Sr3P6O6N8 [P-3, No. 147] was studied in DFT (r2SCAN), where its ω_max equals 1273 1/cm, its highest LO phonon frequency at Γ equals 1273 1/cm, its average phonon frequency equals 534 1/cm, its Debye temperature from the mean phonon frequency equals 1025 K, its maximum phonon gap width Δω_max equals 35 1/cm and its zero-point energy equals 99.3 meV per atom.